{"formula": "CuCo3Pt2", "sg": "P2/m", "xc": "PET-OMat-S (machine-learned potential)", "unit-cell volume [Å³]": 77.21, "number of formula units Z": 1, "volume per atom [Å³]": 12.87}